First-principles data

Np6PuO12 in P-1, 237Np Mössbauer spectrum by r2SCAN → site-averaged isomer shift δIS (rel. to NpAl₂) 9 mm/s